Simulation summary

formula  symmetry  case  theory  result
TaO$_{5}$As  P4/n  hole-type charge carriers  HSE06 + SOC  Seebeck coefficient at 300 K (doping 1e+18 per cm³) 784 μV/K; Seebeck coefficient at 300 K (doping 1e+19 per cm³) 585 μV/K; Seebeck coefficient at 300 K (doping 1e+20 per cm³) 387 μV/K; Seebeck coefficient at 300 K (doping 1e+21 per cm³) 192 μV/K
defect chalcopyrite mercury selenogallate  -  free carriers (electrons)  HSE06 + SOC  Seebeck coefficient at 300 K (doping 1e+18 per cm³) -255 μV/K; Seebeck coefficient at 300 K (doping 1e+19 per cm³) -95 μV/K; Seebeck coefficient at 300 K (doping 1e+20 per cm³) -26 μV/K